monoclinic MgZr4N6 (space group C2/m, No. 12); HSE06; unit cell volume: 280.7 Å³; number of formula units Z: 2
trigonal BiSbPo (space group P3m1, No. 156); r2SCAN+rVV10; unit cell volume (6 atoms): 199.6 Å³
cubic copper monoxide (CuO) (space group Fm-3m, No. 225); vdW-DF3-opt2; cell volume: 74.38 Å³; number of formula units Z: 4; volume per atom: 9.297 Å³
tetragonal Mg4GeSe5 (space group I4/m, No. 87); HSE06; unit-cell volume: 417.7 Å³; number of formula units Z: 2
tetragonal MgCu2SnTe4 (space group I-42m, No. 121); PBE0; unit cell volume (16 atoms): 482.7 Å³
tetragonal HfPdAu (space group I4mm, No. 107); PBEsol; conventional cell volume: 103.2 Å³; number of formula units Z: 2; volume per atom: 17.19 Å³
orthorhombic AgBiCu23As7S32 (space group Cmm2, No. 35); r2SCANh; cell volume V: 2401 Å³; number of formula units Z: 2
HfTiZr6Pd4 (space group I4mm); PBEsol; cell volume: 453.2 Å³; number of formula units Z: 2; volume per atom: 18.88 Å³
trigonal TiTaAlC (space group P-3m1, No. 164); r2SCAN; unit-cell volume (Z = 2): 112.6 Å³; volume per atom: 14.07 Å³
tetragonal TlFeS2 (space group I-42d, No. 122); r2SCAN; unit-cell volume (Z = 4): 402.2 Å³
ZnO (space group Pm-3n); rigid-ion Morse (force field); cell volume V (Z = 6): 171.9 Å³
orthorhombic BaCaSn2 (space group Cmcm, No. 63); r2SCAN; unit cell volume: 548.3 Å³; number of formula units Z: 4
Cu3SiSeS3 (space group Cm); r2SCAN; volume of the conventional unit cell: 290.1 Å³; number of atoms in the cell: 16; volume per atom: 18.13 Å³
NbRu2Al3 (space group P4/mmm); r2SCAN; cell volume V (6 atoms): 86.39 Å³
triclinic Al7P4Sb2As (space group P1, No. 1); r2SCAN; volume of the conventional unit cell (Z = 1): 323.1 Å³
trigonal Pb2CaS3 (space group P-3m1, No. 164); LDA; unit cell volume: 143.6 Å³; number of atoms in the cell: 6
La2OsRhGe2 (space group P-4m2); r2SCAN; cell volume V: 132.6 Å³; number of formula units Z: 1
cubic MoAu3Te4 (space group P-43m, No. 215); PBEsol; unit cell volume (Z = 1): 225.0 Å³
wurtzite copper monochloride (space group P63mc, No. 186); CHGNet 0.3.0 (machine-learned potential); unit cell volume (Z = 2): 78.81 Å³
monoclinic CoCu11 (space group C2/m, No. 12); MEAM (force field); volume of the conventional unit cell (24 atoms): 283.0 Å³
rhombohedral Hg5SSe2Te2 (space group R3m, No. 160); optB88-vdW; conventional cell volume (hexagonal axes): 981.9 Å³; number of atoms in the cell: 30
TlSbS2 (space group P21/m); HSE06; unit cell volume: 217.7 Å³; number of atoms in the cell: 8
tetragonal CaLaPt (space group P4/mmm, No. 123); r2SCAN; cell volume V (3 atoms): 99.87 Å³
C30H20OS (space group P-1); rVV10; volume of the unit cell (104 atoms): 1044 Å³